Computed values

HfZr2Au4Sn4 (I-42m, tetragonal)
functional: r2SCAN shifted to the HSE06 gap
refractive index at 589 nm (across c): 5.31
refractive index at 589 nm (along c): 4.36